Simulation summary

| Crystal | Space group | Functional | Remark | Total spin moment [μB per formula unit] |
|---|---|---|---|---|
| Sc2Mg12N3 | No. 166 | r2SCAN | - | 0.00 |
| TiGe3N5 | R3m | r2SCAN | the magnetic order is undecided | 0.82 |
| SrAuP | P-6m2 | r2SCAN | - | 0.00 |
| Hf2N2S | Immm | r2SCAN+rVV10 | - | 0.00 |
| Na2Bi2ZrTi3O12 | No. 75 | r2SCAN | - | 0.00 |
| Na2LiTl2 | No. 139 | r2SCAN | - | 0.00 |
| Ba6AuIn | No. 148 | r2SCAN | - | 0.00 |
| MgWTcO6 | P-421m | r2SCAN+U | - | 0.00 |
| TiSi2 | No. 139 | rev-vdW-DF2 | - | 0.00 |
| TiV2Ni7 | No. 12 | r2SCAN | - | 0.00 |
| Fr2MoOI5 | No. 107 | HLE17 | not the ground state | 1.00 |
| Li2CaAg2 | No. 123 | r2SCAN | - | 0.00 |